Measurements on CaO (Fm-3m) find a shear modulus of 81.12 GPa (rock salt, single crystal, 298 K, Hill average from single-crystal constants, ultrasonic pulse) and a Young's modulus of 181 GPa (polycrystal, 273 K). rock-salt CaO was studied in r2SCAN+rVV10, where its G equals 84 GPa and its modulus of elasticity equals 205 GPa.